Computed values

MgGa₂SiP₄ [#121] / r²SCAN / volume 20.6 Å3/atom
Mg₄Te₃S [#121] / HSE06+D3 / volume 29.1 Å3/atom
HfTa₂Ti₃N₆ [#187] / GGA-PBEsol / volume 10.0 Å3/atom
Zr4Mo2In3C3 [C2/c] / r²SCAN / volume 16.8 Å3/atom
Co2NiGa3 [P4/mmm] / MACE-MPA-0 (machine-learned potential) (remark: doubtful: it relaxed to a cell whose proportions differ from the given one's by over 8%) / volume 12.1 Å3/atom
NaBiSe2 [R-3m] / r2SCAN50 / volume 26.3 Å3/atom
Sr₃Pd₇In₂ [#166] / r²SCAN / volume 20.8 Å3/atom
TlHgFeF₆ [#163] / r2SCAN+U / volume 18.0 Å3/atom
NbRu₃C [#221] / r²SCAN / volume 13.1 Å3/atom
VCo₅Ir₆ [#71] / r²SCAN / volume 12.8 Å3/atom
CsGdTe4 [P4/nbm] / r2SCAN+rVV10 / volume 37.2 Å3/atom
Hf₂ZrCN₂ [#156], +1.5% uniaxial strain along [11-20] / SevenNet-l3i5 (machine-learned potential) / volume 12.3 Å3/atom